## FH2La (P6/mmm, #191)
PET-OMAD-S (machine-learned potential) results
cell volume: 68.47 Å³
number of formula units Z: 1

## Mo3Sn (P4/mmm, #123)
GGA-PBEsol results
cell volume: 65.37 Å³
number of formula units Z: 1

## F6PbSn (R-3, #148)
GGA-PBEsol results
cell volume (hexagonal axes): 324.5 Å³
number of atoms in the cell: 24

## W3Ru (Pm-3m)
SevenNet-l3i5 (machine-learned potential) results
cell volume: 63.60 Å³
number of formula units Z: 1

## Ti2MoRu (Fm-3m)
LAK results
cell volume: 250.6 Å³
number of atoms in the cell: 16

## Pb2Sn2S3Te (Pmmm)
GGA-PBEsol results
cell volume: 212.8 Å³
number of formula units Z: 1

## LaFeGe3 (I4mm)
PET-OMAD-S (machine-learned potential) results
cell volume: 182.4 Å³
number of formula units Z: 2
volume per atom: 18.24 Å³

## AgCrTe2 (R-3m, #166)
r2SCAN meta-GGA results
cell volume (hexagonal axes): 346.0 Å³
number of atoms in the cell: 12

## BiO3RbZn (P2_1/m, #11)
r2SCAN meta-GGA results
cell volume: 223.1 Å³
number of formula units Z: 2
volume per atom: 18.59 Å³

## lead(IV) sulfide (PbS2) (I4/mcm, #140)
GGA-PBEsol results
cell volume (12 atoms): 275.2 Å³

## Co2Ga5Ru3 (R-3m, #166)
MACE-MPA-0 (machine-learned potential) results
cell volume (hexagonal axes, 30 atoms): 398.5 Å³

## BaFeP2Rh (I-4m2, #119)
HSE06 hybrid DFT results
cell volume (Z = 2): 185.9 Å³

## MgRh5 (R32, #155)
vdW-DF-cx results
cell volume (hexagonal axes, 18 atoms): 250.1 Å³
volume per atom: 13.90 Å³

## Cd2PtZn (P4/mmm, #123)
SevenNet-l3i5 (machine-learned potential) results
cell volume: 73.13 Å³
number of atoms in the cell: 4
volume per atom: 18.28 Å³

## OsHBr4Cl2 (P-1)
r2SCAN+D3(BJ) results
cell volume (8 atoms): 207.2 Å³

## CoMnSiZr (F-43m, #216)
r2SCAN meta-GGA results
cell volume: 207.7 Å³
number of formula units Z: 4

## orthorhombic tungsten ditelluride
DFT-LDA results
cell volume: 295.9 Å³
number of atoms in the cell: 12

## AlAs2Ga2Sb (P3m1, #156)
GGA-PBEsol results
cell volume: 148.2 Å³
number of formula units Z: 1

## vacancy-ordered double perovskite potassium hexabromostannate (Fm-3m, #225)
r2SCAN meta-GGA results
cell volume: 1203 Å³
number of atoms in the cell: 36

## AgAlBNaS4 (C2, #5)
GGA-PBEsol results
cell volume (16 atoms): 302.6 Å³
volume per atom: 18.91 Å³

## Ag2Al2Cu (I4mm, #107)
r2SCAN meta-GGA results
cell volume: 153.6 Å³
number of atoms in the cell: 10

## copper metavanadate (CuV2O6) (P-1, #2)
r2SCAN+U results
cell volume (Z = 1): 110.5 Å³

## Ag3Si2 (R-3m, #166)
r2SCAN+SOC results
cell volume (hexagonal axes): 245.2 Å³
number of formula units Z: 3
volume per atom: 16.35 Å³

## zinc-blende cadmium selenide (F-43m, #216)
DFT-LDA results
cell volume: 215.9 Å³
number of atoms in the cell: 8

## MgZr4 (C2/m, #12)
GGA-PBEsol results
cell volume: 220.8 Å³
number of atoms in the cell: 10

## pyrophanite (manganese titanate)
HSE06 hybrid DFT results
cell volume (hexagonal axes, Z = 6): 324.6 Å³

## AlBPSb (P3m1, #156)
MACE-MPA-0 (machine-learned potential) results
cell volume (Z = 1): 80.77 Å³

## K2NiF4-type Ba2S4Zr
vdW-DF2 results
cell volume (Z = 2): 416.5 Å³

## F9MgNi2Tl3 (P-3m1, #164)
r2SCAN+U results
cell volume: 204.6 Å³
number of atoms in the cell: 15

## Al3GaN2P2 (Pm, #6)
MACE-MPA-0 (machine-learned potential) results
cell volume: 120.6 Å³
number of formula units Z: 1

## ZnTl2SnAs4 (I-42m)
r2SCAN+SOC results
cell volume (Z = 2): 443.1 Å³
volume per atom: 27.70 Å³

## AlCuInO4 (R3m, #160)
SevenNet-l3i5 (machine-learned potential) results
cell volume (hexagonal axes, 21 atoms): 242.5 Å³